## YMgAl [P-62m]
r2SCAN meta-GGA results
remark: metallic, and in good metals electrons carry most of the heat
electronic thermal conductivity by Wiedemann Franz at 300 K: 21 W/(m K)
bulk over shear modulus: 1.26
longitudinal sound speed: 6.15 km/s
transverse sound speed: 3.81 km/s
mean sound speed: 4.21 km/s
Debye temperature: 436 K
minimum lattice thermal conductivity: 0.93 W/(m K)

## Sc4PdAg3 [P4/mmm]
r2SCAN meta-GGA results
remark: metallic, and in good metals electrons carry most of the heat
electronic thermal conductivity by Wiedemann Franz at 300 K: 36 W/(m K)
bulk over shear modulus: 2.80
longitudinal sound speed: 4.65 km/s
transverse sound speed: 2.29 km/s
mean sound speed: 2.57 km/s
Debye temperature: 285 K
minimum lattice thermal conductivity: 0.71 W/(m K)